Simulation summary

We ran PBE+U on GdFeNi3B [P6/mmm, hexagonal] and found that its conventional cell volume (12 atoms) is 153.4 Å³ and its volume per atom is 12.78 Å³.
We ran GFN1-xTB (tight binding) on Ga5AlP6 [Cm] and found that its unit cell volume (Z = 2) is 535.4 Å³.
We ran DFT-PBEsol on AlB4N4P [R3m, rhombohedral] and found that its unit-cell volume (hexagonal axes) is 235.9 Å³ and its number of atoms in the cell is 30.
We ran PET-OMat-S (machine-learned potential) on rutile VO2 [P42/mnm] (remark: doubtful: it relaxed to a cell whose proportions differ from the given one's by over 8%) and found that its unit cell volume (Z = 2) is 61.82 Å³ and its volume per atom is 10.30 Å³.
We ran DFT-r2SCAN on Nb2FeSi2 [Immm, orthorhombic] and found that its volume of the unit cell (10 atoms) is 143.3 Å³ and its volume per atom is 14.33 Å³.
When C9H15NOS [P-1, triclinic] is calculated with r2SCAN+rVV10, the volume of the unit cell (Z = 2) is 455.2 Å³ and the volume per atom is 8.430 Å³.
When SnPb4S2Se3 [Imm2, orthorhombic] is calculated with DFT-PBEsol, the unit cell volume is 538.4 Å³ and the number of atoms in the cell is 20.
When VZnGa [P63/mmc] is calculated with PET-OMat-S (machine-learned potential), the unit cell volume (6 atoms) is 87.15 Å³.
We ran DFT-PBEsol on Au2GaAl3 [P-4m2, tetragonal] and found that its cell volume V (6 atoms) is 108.5 Å³ and its volume per atom is 18.09 Å³.
When BaMg(TeO3)2 [Pnma, orthorhombic] is calculated with PBE0, the unit cell volume (Z = 4) is 747.2 Å³.
When Sr3GaO2 [Pnma, orthorhombic] is calculated with DFT-r2SCAN, the volume of the unit cell is 553.4 Å³ and the number of formula units Z is 4.
When BaSr2Mg2As4 [C2/m, monoclinic] is calculated with DFT-HSE06, the volume of the unit cell (18 atoms) is 497.2 Å³.
When Zr2Ti2Mo3N7 [R3m, rhombohedral] is calculated with DFT-r2SCAN, the conventional cell volume (hexagonal axes, Z = 3) is 438.9 Å³.
When NaLi2P [Fm-3m, cubic] is calculated with PET-OMat-S (machine-learned potential), the conventional cell volume (Z = 4) is 243.4 Å³ and the volume per atom is 15.21 Å³.
We ran r2SCAN+rVV10 on Bi2SnTe4 [Cmcm, orthorhombic] and found that its volume of the conventional unit cell is 967.7 Å³ and its number of formula units Z is 4.
We ran DFT-PBEsol on Ga2AlSb2P [Imm2, orthorhombic] and found that its volume of the conventional unit cell (Z = 2) is 307.1 Å³.
We ran DFT-PBEsol on Co2IrSi2 [P3m1, trigonal] and found that its volume of the unit cell (Z = 2) is 131.1 Å³.
We ran optPBE-vdW on VMn3Ge2C2 [P3m1, trigonal] and found that its unit cell volume is 91.75 Å³ and its number of atoms in the cell is 8.
When Zr3O [R32] is calculated with PET-MAD-S 1.6 (machine-learned potential), the unit cell volume (hexagonal axes) is 864.6 Å³ and the number of formula units Z is 12.
We ran MACE-MPA-0 (machine-learned potential) on Ta2NbSi3C6 [P3m1] and found that its volume of the unit cell (12 atoms) is 148.5 Å³.
We ran PET-OMat-S (machine-learned potential) on BaAlCuTe2Se [Cmc21] and found that its cell volume (Z = 4) is 666.5 Å³.
When Ta3MoGa2C2 [P3m1, trigonal] is calculated with MACE-MPA-0 (machine-learned potential), the conventional cell volume (8 atoms) is 113.2 Å³.
We ran PET-OMAD-S+D3(BJ) (machine-learned potential) on Sr2BiTaO6 [R-3, rhombohedral] and found that its unit-cell volume (hexagonal axes) is 430.3 Å³, its number of atoms in the cell is 30 and its volume per atom is 14.34 Å³.
When WMo3Te8 [P-6m2, hexagonal] is calculated with rVV10, the cell volume V (12 atoms) is 319.1 Å³.
We ran DFT-r2SCAN on Ru2Os2B3 [R3m] and found that its unit cell volume (hexagonal axes, Z = 3) is 225.1 Å³ and its volume per atom is 10.72 Å³.
We ran DFT-r2SCAN on LuRhGe [Pnma, orthorhombic] and found that its unit-cell volume is 213.5 Å³ and its number of atoms in the cell is 12.
We ran DFT-r2SCAN on BaAu2AlGa [Pmm2, orthorhombic] and found that its conventional cell volume is 227.1 Å³, its number of atoms in the cell is 10 and its volume per atom is 22.71 Å³.
We ran r2SCAN+U+rVV10 on AlTiSe3 [P2_12_12_1, orthorhombic] and found that its unit cell volume is 902.4 Å³ and its number of formula units Z is 8.
We ran PET-OMat-S (machine-learned potential) on RhCoCu2Al6 [P3m1, trigonal] and found that its unit cell volume is 147.6 Å³ and its number of atoms in the cell is 10.
We ran DFT-PBEsol on cubic perovskite PbSnO3 [Pm-3m, cubic] and found that its cell volume V is 67.68 Å³, its number of formula units Z is 1 and its volume per atom is 13.54 Å³.
We ran HISS on CaPbSeS [P4mm, tetragonal] and found that its volume of the unit cell is 210.9 Å³, its number of formula units Z is 2 and its volume per atom is 26.36 Å³.
We ran PET-MAD-S 1.6 (machine-learned potential) on CuAgHgSnTe4 [C2, monoclinic] and found that its cell volume is 514.9 Å³ and its number of atoms in the cell is 16.